{"compound": "L12 YPd3", "method": "r²SCAN", "heat capacity at 50 K and constant volume [J/(mol K)]": 39.2, "heat capacity at 100 K and constant volume [J/(mol K)]": 75.6, "heat capacity at 200 K and constant volume [J/(mol K)]": 92.8, "heat capacity at 298 K and constant volume [J/(mol K)]": 96.4, "heat capacity at 600 K and constant volume [J/(mol K)]": 98.8, "heat capacity at 1000 K and constant volume [J/(mol K)]": 99.6}
{"compound": "Ba2LaTeO6", "space_group": "I4/m", "method": "r²SCAN", "convex hull distance ΔE_hull [meV/atom]": 139, "atomization energy per atom [eV per atom]": 5.30, "electronic DOS g(E_F) [per eV per atom]": 0.26, "γ_bare [mJ/(mol K²)]": 6.2, "crystallographic density D_x [g/cm^3]": 6.33, "formation energy with SOC [eV per atom]": -2.565}
{"compound": "TlAg3F7", "space_group": "Cm", "method": "r²SCAN", "convex hull distance ΔE_hull [meV/atom]": 34, "atomization energy per atom [eV per atom]": 3.04, "electronic DOS g(E_F) [per eV per atom]": 0.22, "γ_bare [mJ/(mol K²)]": 5.6, "crystallographic density D_x [g/cm^3]": 6.70, "formation energy with SOC [eV per atom]": -1.492}
{"compound": "LaCoSn", "space_group": "C2/m, No. 12", "method": "r²SCAN", "convex hull distance ΔE_hull [meV/atom]": 170, "atomization energy per atom [eV per atom]": 4.42, "electronic DOS g(E_F) [per eV per atom]": 0.46, "γ_bare [mJ/(mol K²)]": 3.27, "crystallographic density D_x [g/cm^3]": 7.50, "formation energy with SOC [eV per atom]": -0.443}